Computed values

| Formula | Space group | Functional | Remark | Total magnetic moment [μB per formula unit] |
|---|---|---|---|---|
| Gd3RuAu5 | R-3 | PBE+U | another spin order may be lower | 21.37 |